At the r²SCAN+rVV10 level, In4HfTe4 [R-3] shows a distance to the convex hull of 77 meV atom⁻¹, a cohesive energy per atom of 3.48 eV/atom, a theoretical density of 6.81 g/cm3 and a SOC-corrected formation energy of -0.437 eV/atom.